First-principles data

| Formula | Symmetry | System | Theory | Result |
|---|---|---|---|---|
| CsIn | Fd$\bar{3}$m | - | GGA-PBE | average Fermi velocity 3.284 10⁵ m/s |
| B2 IrAl | - | at 8 GPa | AM05 | average Fermi velocity 4.158 10⁵ m/s; Drude plasma energy ħω_p averaged over directions 4.362 eV; bulk resistivity × MFP, directional mean 23.56 10⁻¹⁶ Ω m² |